r²SCAN run on rhombohedral Ni7Ca2 [#166] finished: magnetic moment per atom = 0.3 μ_B/atom
r2SCAN+rVV10 run on trigonal Mo3S5Se [#156], neutral Mo_S center (site 3 of 5), supercell size: 36 atoms finished: net spin magnetic moment per cell = 2 μB, maximum local spin moment = 1.937 μB
r2SCAN+rVV10 run on Pmc21 InGaN2(100) [wurtzite (11-20)] on Pmc21 AlGaN2(010) [wurtzite (10-10)], fit 2 finished: interface separation energy = 1.50 J/m2, shortest interfacial contact distance = 1.96 Å, interface dipole (ID) = -0.163 eV
PBEsol run on (001)-oriented monoclinic InPdCa4 surface [#15], film thickness 11.2 Å finished: surface energy γ = 0.7 J/m2
r2SCAN+rVV10 and r2SCAN run on orthorhombic Sb2TeS5 [#63] finished: average electronic permittivity ε_el = 16.13
r2SCAN+U run on orthorhombic MnBaKO4 [#62] finished: maximum phonon frequency = 871 1/cm, frequency of the uppermost LO branch as q → 0 = 863 1/cm, average phonon wavenumber = 301 1/cm, Debye temperature from the first moment of the phonon density of states = 577 K, widest phononic band gap = 386 1/cm, zero-point energy = 55.9 meV per atom
r²SCAN run on tetragonal Pd3Mg2 [#123] finished: theoretical band-gap energy = 0.0 eV
HSE06 run on TlInCd2F4Cl2 [I4mm] finished: theoretical band-gap energy = 2.4 eV
rVV10 run on rhombohedral Al2N [#166] finished: frequency of the lowest Γ-point optical mode (negative values denote imaginary frequencies) = 87.85 1/cm
rev-vdW-DF2 run on triclinic NO2 [#2] finished: mass density = 2.07 g/cm^3, energy relative to the most stable decomposition products = 116 meV per atom [measured: NO2 (solid, Im-3): density 1.979 g/cm³ (78 K)]
r2SCAN+U run on tetragonal MoSnScO6 [#102], for T = 300 K finished: lattice thermal conductivity = 13 W/m·K, κ_L (isotopically pure) = 14 W/m·K, κ_L at 100 nm grain size = 8.0 W/m·K, lattice thermal diffusivity (D_lat) = 5.1 mm²/s, volumetric heat capacity at constant volume = 2.64 MJ/(m³ K), heat-capacity-weighted anharmonic phonon linewidth as a percentage of frequency = 1.6
r²SCAN run on CaPdGaGe2 [I4mm] finished: enthalpy of formation = -0.5 eV atom⁻¹